Computed values

compound & space group & functional & plasma frequency [eV] & rms Fermi velocity [×10⁵ m/s] & resistivity times mean free path [×10⁻¹⁶ Ω m²] & lowest plasma frequency [eV] & highest plasma frequency [eV] & resistivity times mean free path along best axis [×10⁻¹⁶ Ω m²] \\
\hline
Ca2AgGaN & No. 11 & DFT (r2SCAN) & 3.30 & 5.34 & 26.2 & 2.19 & 4.41 & 17.5 \\
Ti3Cu2Au & No. 99 & DFT (r2SCAN) & 2.55 & 2.25 & 18.5 & 1.37 & 2.97 & 14.2 \\